Computed values

Formula	Symmetry	Theory	Result
Y3Pd4P4	#71	DFT (r2SCAN)	energy above the convex hull 67 meV/atom; E_coh 5.04 eV atom⁻¹; Fermi-level density of states 0.39 per eV per atom; bare electronic specific heat coefficient γ 10.1 mJ/(mol K²); mass per unit volume 7.09 g/cm^3
TiMnAs	#189	DFT (r2SCAN)	energy above the convex hull 25 meV/atom; E_coh 4.33 eV atom⁻¹; Fermi-level density of states 0.52 per eV per atom; bare electronic specific heat coefficient γ 3.66 mJ/(mol K²); mass per unit volume 6.70 g/cm^3
Zr4InAl	#12	DFT (r2SCAN)	energy above the convex hull 76 meV/atom; E_coh 5.11 eV atom⁻¹; Fermi-level density of states 0.57 per eV per atom; bare electronic specific heat coefficient γ 8.04 mJ/(mol K²); mass per unit volume 6.48 g/cm^3
Y4IrCl5	#12	r2SCAN+rVV10	energy above the convex hull 33 meV/atom; E_coh 5.17 eV atom⁻¹; Fermi-level density of states 0.35 per eV per atom; bare electronic specific heat coefficient γ 8.3 mJ/(mol K²); mass per unit volume 4.43 g/cm^3; energy of formation including the spin-orbit interaction -2.015 eV atom⁻¹
Mn4As3	#12	DFT (r2SCAN)	energy above the convex hull 23 meV/atom; E_coh 3.49 eV atom⁻¹; Fermi-level density of states 0.28 per eV per atom; bare electronic specific heat coefficient γ 4.55 mJ/(mol K²); mass per unit volume 6.16 g/cm^3
Ca4Au3Sb	#139	DFT (r2SCAN)	energy above the convex hull 60 meV/atom; E_coh 3.55 eV atom⁻¹; Fermi-level density of states 0.44 per eV per atom; bare electronic specific heat coefficient γ 8.40 mJ/(mol K²); mass per unit volume 7.31 g/cm^3; energy of formation including the spin-orbit interaction -0.901 eV atom⁻¹
Y4CuZn3	P4/mmm	DFT (r2SCAN)	energy above the convex hull 7 meV/atom; E_coh 3.44 eV atom⁻¹; Fermi-level density of states 0.81 per eV per atom; bare electronic specific heat coefficient γ 15.28 mJ/(mol K²); mass per unit volume 5.76 g/cm^3
La4PtGa	#11	DFT (r2SCAN)	energy above the convex hull 77 meV/atom; E_coh 4.68 eV atom⁻¹; Fermi-level density of states 0.95 per eV per atom; bare electronic specific heat coefficient γ 13.44 mJ/(mol K²); mass per unit volume 7.20 g/cm^3; energy of formation including the spin-orbit interaction -0.632 eV atom⁻¹
TaMn2Pt9	#123	DFT (r2SCAN)	energy above the convex hull 16 meV/atom; E_coh 6.08 eV atom⁻¹; Fermi-level density of states 0.71 per eV per atom; bare electronic specific heat coefficient γ 20.0 mJ/(mol K²); mass per unit volume 18.61 g/cm^3; energy of formation including the spin-orbit interaction -0.597 eV atom⁻¹
CaPdGa2Si	#63	DFT (r2SCAN)	energy above the convex hull 0.0 meV/atom; E_coh 3.94 eV atom⁻¹; Fermi-level density of states 0.30 per eV per atom; bare electronic specific heat coefficient γ 3.55 mJ/(mol K²); mass per unit volume 5.65 g/cm^3
Mg6In2Al	P-62m	DFT (r2SCAN)	energy above the convex hull 11 meV/atom; E_coh 2.16 eV atom⁻¹; Fermi-level density of states 0.31 per eV per atom; bare electronic specific heat coefficient γ 6.57 mJ/(mol K²); mass per unit volume 3.40 g/cm^3
NiRuTeO6	P-31c	r2SCAN+U	energy above the convex hull 73 meV/atom; Fermi-level density of states 0.11 per eV per atom; bare electronic specific heat coefficient γ 2.43 mJ/(mol K²); mass per unit volume 6.43 g/cm^3; energy of formation including the spin-orbit interaction -1.163 eV atom⁻¹
Ba8Mn3N8	#12	DFT (r2SCAN)	energy above the convex hull 49 meV/atom; E_coh 4.14 eV atom⁻¹; Fermi-level density of states 0.40 per eV per atom; bare electronic specific heat coefficient γ 17.9 mJ/(mol K²); mass per unit volume 5.33 g/cm^3
La6AuTe5	#12	r2SCAN+rVV10	energy above the convex hull 0.0 meV/atom; E_coh 5.16 eV atom⁻¹; Fermi-level density of states 0.52 per eV per atom; bare electronic specific heat coefficient γ 14.8 mJ/(mol K²); mass per unit volume 6.94 g/cm^3; energy of formation including the spin-orbit interaction -1.686 eV atom⁻¹
Bi12O16(AsO4)	#197	DFT (r2SCAN)	energy above the convex hull 20 meV/atom; E_coh 3.94 eV atom⁻¹; Fermi-level density of states 0.17 per eV per atom; bare electronic specific heat coefficient γ 13.2 mJ/(mol K²); mass per unit volume 8.90 g/cm^3; energy of formation including the spin-orbit interaction -1.156 eV atom⁻¹
Fe4CoSi	P4/mmm	DFT (r2SCAN)	energy above the convex hull 69 meV/atom; E_coh 4.84 eV atom⁻¹; Fermi-level density of states 0.52 per eV per atom; bare electronic specific heat coefficient γ 7.38 mJ/(mol K²); mass per unit volume 7.70 g/cm^3
Cs2PS4	P21/m	r2SCAN+rVV10	energy above the convex hull 121 meV/atom; E_coh 3.40 eV atom⁻¹; Fermi-level density of states 0.08 per eV per atom; bare electronic specific heat coefficient γ 1.33 mJ/(mol K²); mass per unit volume 2.88 g/cm^3
VMn2Al5	#139	DFT (r2SCAN)	energy above the convex hull 31 meV/atom; E_coh 3.94 eV atom⁻¹; Fermi-level density of states 0.39 per eV per atom; bare electronic specific heat coefficient γ 7.36 mJ/(mol K²); mass per unit volume 4.37 g/cm^3
BaMgPd2	#166	DFT (r2SCAN)	energy above the convex hull 72 meV/atom; E_coh 3.57 eV atom⁻¹; Fermi-level density of states 0.38 per eV per atom; bare electronic specific heat coefficient γ 3.64 mJ/(mol K²); mass per unit volume 6.18 g/cm^3
Ca3Pt4Si4	Immm	DFT (r2SCAN)	energy above the convex hull 78 meV/atom; E_coh 5.30 eV atom⁻¹; Fermi-level density of states 0.47 per eV per atom; bare electronic specific heat coefficient γ 12.2 mJ/(mol K²); mass per unit volume 7.88 g/cm^3; energy of formation including the spin-orbit interaction -0.954 eV atom⁻¹
zirconium digermanide (ZrGe2)	#63	DFT (r2SCAN)	energy above the convex hull 0.0 meV/atom; E_coh 5.11 eV atom⁻¹; Fermi-level density of states 0.26 per eV per atom; bare electronic specific heat coefficient γ 1.83 mJ/(mol K²); mass per unit volume 7.17 g/cm^3
Y2RuGa6	P-3m1	DFT (r2SCAN)	energy above the convex hull 107 meV/atom; E_coh 4.06 eV atom⁻¹; Fermi-level density of states 0.64 per eV per atom; bare electronic specific heat coefficient γ 13.59 mJ/(mol K²); mass per unit volume 7.08 g/cm^3
MgRuGa	Amm2	DFT (r2SCAN)	energy above the convex hull 34 meV/atom; E_coh 3.88 eV atom⁻¹; Fermi-level density of states 0.32 per eV per atom; bare electronic specific heat coefficient γ 2.28 mJ/(mol K²); mass per unit volume 7.31 g/cm^3
NiAl5	#140	DFT (r2SCAN)	energy above the convex hull 26 meV/atom; E_coh 4.02 eV atom⁻¹; Fermi-level density of states 0.23 per eV per atom; bare electronic specific heat coefficient γ 3.24 mJ/(mol K²); mass per unit volume 3.46 g/cm^3